Calculated properties

In2Pd2Sr [I4/mmm, #139] by r2SCAN meta-GGA → conventional cell volume (Z = 4) 471.2 Å³, volume per atom 23.56 Å³